Computed values

Crystal  Symmetry  Case  Method  Remark  Energy relative to the P3m1 order with 25% unlike pairs [meV/atom]
ordered Al₀.₅Ga₀.₅N  P3m1  P3m1 ordering, 50% unlike pairs  DFT (LDA)  doubtful: it includes the strain energy of another functional's geometry  -0.113